First-principles data

compound	symmetry	method	result
Zn3(CN2)2(OH)F	Imm2	r2SCAN+rVV10	unit cell volume (24 atoms) 305.3 Å³
Sn2AuLa	P21/m	r2SCAN	volume of the conventional unit cell (Z = 2) 213.3 Å³
NaVIO6	P312	r2SCAN	unit cell volume (Z = 1) 115.4 Å³; volume per atom 12.82 Å³
Nb2LaKO6	P4/mmm	PBEsol	volume of the conventional unit cell 129.2 Å³; number of atoms in the cell 10
ThCr2Si2-type Ni2LaAs2	-	HSE06	volume of the conventional unit cell 169.1 Å³; number of formula units Z 2
In2NaCl3	Immm	LAK	unit cell volume (Z = 2) 358.9 Å³
cubic GaAs	-	optB88-vdW	volume of the unit cell (Z = 4) 192.6 Å³
In2SrP2	P63/mmc	PET-MAD-S 1.6+D3(BJ) (machine-learned potential)	cell volume 259.6 Å³; number of formula units Z 2
Ni4PdCoPt2Si4	Amm2	SOGGA11	unit cell volume 309.0 Å³; number of atoms in the cell 24
Sr2TeSe	R3m	r2SCAN+rVV10	cell volume (hexagonal axes, 12 atoms) 406.4 Å³
BeHgO2	Immm	r2SCAN+rVV10	unit cell volume 223.2 Å³; number of formula units Z 4; volume per atom 13.95 Å³
HfTaSe4	P-3m1	vdW-DF3-opt2	volume of the unit cell (12 atoms) 276.9 Å³
Ti2ZrN3	P4/nmm	HSE06	unit cell volume (Z = 2) 123.4 Å³
SnCu2Te3	Cm	PET-OMat-S (machine-learned potential)	cell volume (Z = 2) 352.8 Å³
InSbSSe2	P3m1	r2SCAN+rVV10	unit-cell volume (Z = 1) 127.2 Å³
Ra2FePuO6	Fm-3m	r2SCAN+U	unit-cell volume 599.2 Å³; number of formula units Z 4